Computed values

Within r²SCAN, hexagonal-diamond Ge (600 K) is found to have a heat-carrier mean free path (median) of 91 nm, a median heat-carrier speed of 2.8 km/s and a thermal-conductivity-weighted median phonon lifetime of 32 ps. trigonal Sr₃InTi₂O₉ (space group P3̄m1) was studied in r²SCAN, where its In-site V_zz equals -1.69 ×10²¹ V/m², its η_Q(In) equals 0.00, its magnitude of e²qQ/h at the In site equals 31.5 MHz, its highest nuclear quadrupole resonance frequency of indium equals 5.25 MHz, its Ti-site V_zz equals 0.47 ×10²¹ V/m² and its η_Q(Ti) equals 0.00. Within r2SCAN+rVV10, rhombohedral Y₃MgIn₄Te₈ (space group R3̄m) is found to have a Fermi-level DOS including spin-orbit effects of 0.21 per eV per atom. Within r²SCAN, tetragonal MoCuSi (space group P4/nmm) is found to have a net magnetic moment μ of 0.00 μB/atom. orthorhombic VAlF₅ (space group Immm) was studied in PBEsol+DMFT, where its largest lasting magnetic moment of any d shell in the paramagnetic regime equals 2.983 μB and its max. instantaneous d moment equals 3.003 μB. Within r2SCAN + spin-orbit coupling, Ba2GaSnAs (space group P21/m) (remark: The undoped crystal's own electrons and holes change the coefficient by 10 μV/K or more up to 10¹⁹ per cm³ at 300 K, up to 10²⁰ at 600 K and up to 10²⁰ at 900 K, and the second set's often at heavier doping and lower temperature too. Those values hang on the gap, and on giving electrons and holes the same relaxation time. r2SCAN usually makes a gap too narrow. HSE06 gives these bands a gap of 0.22 eV) is found to have a n_i at room temperature of 8.1e+18 cm^-3, a n_i at 600 K of 3.3e+19 cm^-3 and a n_i at 900 K of 7.6e+19 cm^-3. Within r²SCAN, monoclinic GeSi₂O₂ (space group C2) is found to have a mass density of 3.07 g/cm^3, an energy above the lowest-energy combination of other phases of 60 meV per atom and an E_coh per atom of 5.53 eV atom⁻¹. Within r2SCAN shifted to the HSE06 gap, rhombohedral La₂H₄S (space group R3̄m) is found to have an ordinary refractive index at 589 nm of 2.60 and a refractive index along the c axis at 589 nm of 2.52. Within r²SCAN, tetragonal La₂TiIr₄Ga₃ (space group P4̄m2) is found to have an ε_2^inter(0.5 eV) of 54, an ε_2^inter(0.75 eV) of 43, an ε_2^inter(1 eV) of 22, an ε_2^inter(1.25 eV) of 31, an ε_2^inter(1.5 eV) of 26 and an ε_2^inter(2 eV) of 18. cubic Ti₃VIr (space group Pm3̄m) was studied in r2SCAN + spin-orbit coupling, where its orbital moment of V for a-axis magnetisation equals -0.011 μB and its orbital moment of Ir for a-axis magnetisation equals 0.013 μB. Within r2SCAN+rVV10, TaNbGe2As6 (space group C2/m) is found to have a volume of 19.0 Å³/atom. Within OFR2, chalcopyrite CuAlS₂ is found to have a ΔE_f of -0.87 eV atom⁻¹. rhombohedral Zr₂W₂C₃ (space group R3̄m) was studied in PET-OMat-S (machine-learned potential), where its lowest zone-centre optic mode frequency (negative when imaginary) equals 74.55 1/cm. Within PET-OMat-S (machine-learned potential), tetragonal VRuCo₂ (space group P4/mmm) is found to have a polycrystalline shear modulus in the Voigt-Reuss-Hill approximation of 136.7 GPa, an E_VRH of 343.7 GPa, a C11 of 344.0 GPa, a C12 of 198.4 GPa, a C13 of 168.0 GPa and a C33 of 363.3 GPa. Within HSE12s, the (110) surface of Ti3Ge (space group Cmcm) (10.0 Å film) is found to have an electron work function of 3.60 eV. rhombohedral In₃AlAs₄ (space group R3m) was studied in r²SCAN (remark: without LO-TO splitting), where its highest phonon wavenumber at q = 0 (without LO–TO splitting) equals 358 1/cm. KF·2H2O (space group Pmc21) was studied in r2SCAN+rVV10, where its % change in a per 1% change in cell volume equals 0.33, its per cent change in b-axis length for a unit-cell volume change of 1 per cent equals 0.32 and its axial strain ε_c (%) at a volume strain of 1% equals 0.35. Within r2SCAN+rVV10 and r2SCAN, monoclinic MgCdTeSe (space group Cc) is found to have a C44 of 21.0 GPa, a C55 of 21.2 GPa, a C66 of 8.2 GPa, a C15 of -0.4 GPa, a C25 of -0.2 GPa and a C35 of -0.5 GPa. Within HSE06 + spin-orbit coupling, n-type conduction in defect chalcopyrite CdAl₂Se₄ is found to have a thermoelectric power at room temperature and a carrier density of 1e+18 cm⁻³ of -298 uV/K, a thermoelectric power at room temperature and a carrier density of 1e+19 cm⁻³ of -124 uV/K and a thermoelectric power at room temperature and a carrier density of 1e+20 cm⁻³ of -33 uV/K. Within r2SCAN + spin-orbit coupling, n-type conduction in hexagonal LuAuSi (space group P6̄m2) (remark: The undoped crystal's own electrons and holes change the coefficient by 10 μV/K or more up to 10²¹ per cm³ at 300 K, up to 10²¹ at 600 K and up to 10²¹ at 900 K, and the second set's often at heavier doping and lower temperature too. Those values hang on the overlap, and on giving electrons and holes the same relaxation time. r2SCAN can close a real gap. HSE06 gives these bands no gap) is found to have a peak relaxation-time-normalized power factor at room temperature of 3.5 ×10¹⁰ W/(m K² s), a peak relaxation-time-normalized power factor at 600 K of 10 ×10¹⁰ W/(m K² s) and a peak relaxation-time-normalized power factor at 900 K of 15 ×10¹⁰ W/(m K² s). Within r²SCAN, monoclinic NaCaAlSi₂O₇ (space group P2₁) is found to have a volume of 12.2 Å³/atom. The (20-1) surface of Cr2TiTe6 (space group C2/m) (ending in 2 Te over Te) was studied in r2SCAN+rVV10, where its surface energy per unit area equals 0.20 J/m². cubic Ca₄As₂Te (space group Fd3̄m) (300 K) was studied in r2SCAN+rVV10, where its lattice thermal conductivity (k_L) equals 3.1 W/m·K, its lattice contribution to thermal conductivity in the isotopically pure limit equals 3.2 W/m·K, its lattice contribution to the thermal conductivity with 100 nm grains equals 2.2 W/m·K, its phononic thermal diffusivity equals 2.7 mm²/s, its isochoric heat capacity Cv equals 1.14 MJ/(m³ K) and its mode-heat-capacity-weighted average anharmonic linewidth as a percentage of frequency equals 1.3. Within HSE06, the Si_Ga–Te_As complex in zincblende GaAs (space group F4̄3m) (remark: shallow levels aren't counted) is found to have a highest stable charge state of 2 e and a most negative thermodynamically stable charge state of 0 e. tetragonal CaNiSn (space group P4/nmm) was studied in r²SCAN, where its DOS within ~0.2 eV of E_F equals 0.701 states/eV per atom. Within r2SCAN+U, CrO(OH) (space group Pmn21) is found to have a net magnetic moment μ of 0.00 μB/atom. tetragonal YCo₂B₂C (space group I4/mmm) was studied in r²SCAN, where its volume equals 10.7 Å³/atom. the R3̄m boron subphosphide (101̄1)/Fm3̄m nickel oxide (100) heterojunction was studied in r2SCAN+rVV10 with HSE06 band edges, where its E_v(B₆P) - E_v(NiO) equals -0.21 eV and its E_c(B₆P) - E_c(NiO) equals -1.63 eV. monoclinic YTaS₄ (space group C2/c) was studied in HSE06, where its calculated band gap equals 2.34 eV. Within r2SCAN+rVV10 shifted to the HSE06 gap, monoclinic SrSe₂F₁₀ (space group C2/c) is found to have a direct-transition absorption onset at α = 1 × 10⁴ cm⁻¹ of 6.54 eV, a calculated onset–gap separation (E_onset − E_gap) of 0.13 eV, a direct-transition absorption onset at α = 10 × 10⁴ cm⁻¹ of 6.66 eV, a direct optical absorption coefficient α at λ = 589 nm of 0.00 per μm and a limiting efficiency of a 0.5-micrometre-thick solar cell based on the direct absorption spectrum of 0.0 %. Within HSE06, monoclinic Al₂Ga₂S₅Se (space group C2) is found to have a unit-cell edge length a of 10.69 angstrom, a length of lattice vector b of 6.113 angstrom, a c lattice constant of 6.669 angstrom, a mass density of 3.966 g/cm^3, an average distance from each atom to its closest neighbor of 2.386 angstrom and a cell angle beta (conventional cell) of 123.8 deg. trigonal SnGe (space group P3̄m1) was studied in BEEF-vdW, where its DOS within ~0.2 eV of E_F equals 0.241 states/eV per atom and its ⟨v_F⟩ equals 3.873 10⁵ m/s.